DFT results

## YCr2O6 in P-31m, (11-20) surface, 9.8 Å film
HSE results
calculated band gap: 1.97 eV

## Ti$_{7}$NbS$_{24}$ in Cm, no. 8
HSE results
calculated band gap: 0.42 eV

## K$_{4}$CaI$_{6}$ in R-3c, no. 167
HSE results
calculated band gap: 4.82 eV

## Ag$_{2}$ZnSnTe$_{3}$S in Cm, no. 8
GW (G0W0 from HSE06) results
calculated band gap: 0.74 eV

## In2Al6Sb5As3 in P3m1, -0.5% biaxial strain in the (0001) plane
HSE results
calculated band gap: 0.38 eV

## Zr$_{8}$MnNi in C2/m, no. 12, 1 + 1 superlattice
LDA results
calculated band gap: 0.00 eV

## CuInTe2 in Pmn21
HSE results
calculated band gap: 0.40 eV
measured: CuInTe2 (chalcopyrite, I-42d): band gap 0.97 eV (single crystal, 1.1e+17 carriers per cm³, 300 K, n-type, annealed in In, optical absorption)

## ScNaSe2 in R3m, on the lattice of ScAgSe2
HSE results
calculated band gap: 2.50 eV

## Y$_{3}$Pd$_{2}$Au in P2$_{1}$/m, no. 11
r²SCAN results
calculated band gap: 0.00 eV

## Au2Pb2BiSb in P-4m2
AM05 results
calculated band gap: 0.00 eV

## Ca$_{9}$Y$_{3}$Co$_{4}$O$_{24}$ in P1, no. 1
HSE results
calculated band gap: 1.43 eV

## IrNi$_{3}$Cu$_{4}$ in Cmm2, no. 35
LDA results
calculated band gap: 0.00 eV

## KPdAlF$_{6}$ in P312, no. 149
HSE results
calculated band gap: 4.22 eV

## RuN3Cl2 in C2/m
DD-r2SCANH with spin-orbit coupling results
calculated band gap: 4.28 eV

## VAs2O4 in P42/mbc
r2SCAN+U results
calculated band gap: 1.09 eV

## In$_{2}$NbCl$_{4}$F$_{2}$ in C2/m, no. 12
HSE results
calculated band gap: 2.22 eV

## Na$_{2}$CO$_{3}$ (disodium carbonate) in C2/m, no. 12
HSE results
calculated band gap: 6.01 eV

## Rb2Li2BaF7 in I4/mmm
HSE results
calculated band gap: 0.00 eV

## Pb$_{4}$Sn$_{2}$Se$_{3}$Te$_{3}$ in Cm, no. 8, at 1.5 GPa
GGA-PBEsol results
calculated band gap: 0.00 eV

## Ni$_{2}$In in Cmcm, no. 63
r²SCAN results
calculated band gap: 0.00 eV

## K$_{4}$IrO$_{5}$ in I4, no. 79
HSE results
calculated band gap: 2.39 eV

## Tl2RhF6 in P-3m1
HSE results
calculated band gap: 1.77 eV

## orthorhombic perovskite lanthanum indium oxide
GW (G0W0 from r2SCAN) results
calculated band gap: 4.70 eV

## LuScS$_{2}$Br$_{2}$ in Pmm2, no. 25
r2SCAN+rVV10 results
calculated band gap: 2.47 eV